Simulation summary

crystal, space group, method, result
Eu(NO3)(OH)2, No. 4, r2SCAN+rVV10, b-axis hole effective mass 23 m0; effective hole mass along a direction tilted 7° from the c axis 39 m0
C36H44, No. 2, r2SCAN+rVV10, hole effective mass along a direction 19° from [110] 0.49 m0; hole effective mass along a direction 16° from [1−10] 3.0 m0
C12H8MoN2O4Zn, No. 11, r2SCAN+rVV10, b-axis hole effective mass 1.1 m0; effective hole mass along a direction tilted 7° from the c axis 2.6 m0; hole effective mass at 7° from the a* axis 8.2 m0
actinium nickel tin oxide Ac2NiSnO6, No. 14, r2SCAN+U, effective mass of holes along c* 0.75 m0; effective mass of holes in the a direction 1.4 m0; b-axis hole effective mass 1.4 m0
actinium copper osmium oxide Ac2CuOsO8, No. 2, r²SCAN, hole effective mass at 15 degrees from the direction perpendicular to the ab plane 0.89 m0; hole effective mass along a direction 18° from [1−10] 2.8 m0; hole effective mass along a direction 12° from [110] 4.0 m0
Mn(BF4)2, No. 12, r2SCAN+U+rVV10, effective hole mass along the crystallographic c axis 3.8 m0
KTlGeF6, No. 149, r²SCAN, effective hole mass parallel to the ab plane 1.9 m0; effective hole mass along the crystallographic c axis 1.9 m0
CsGeICl2, No. 8, r2SCAN+rVV10, effective hole mass along the crystallographic c axis 0.061 m0; effective mass of holes in the a direction 0.43 m0; b-axis hole effective mass 0.44 m0